[MS-PBEl] hexagonal ZnEuSi (P63/mmc): total magnetic moment = 7.03 μB/formula unit
[PBEsol] monoclinic MoOCl2 (C2/m): magnetic moment per formula unit = 0.00 μB
[r2SCAN+rVV10] triclinic PdK2H8F12 (P-1): total spin moment = 0.00 μB/formula unit
[r2SCAN+rVV10] monoclinic GdN3O9 (P21/c): magnetic moment = 0.00 μB per formula unit
[r2SCAN] hexagonal VNb4N6 (P-6c2): total magnetic moment = 1.12 μB per formula unit
[r2SCAN] Hf2Nd2O7 pyrochlore (remark: 4f moments left out): total spin moment = 0.00 μB/formula unit
[HSE06] InAlAs2 (Pna21): magnetic moment per formula unit = 0.00 μB
[vdW-DF2] rhombohedral WVS3Se (R3m) (remark: another spin order may be lower): net moment per formula unit = 0.89 μB
[r2SCAN+U] CdZnV4O8 (I-4): total spin moment = 0.00 μB per formula unit
[r2SCAN] monoclinic AlGa2Fe6 (C2/m): magnetic moment = 15.15 μB per formula unit
[PBE] CrTiO4 (I41md): net moment per formula unit = 2.00 μB
[r2SCAN] cubic Os2ScPa (Fm-3m): magnetic moment = 0.00 μB/formula unit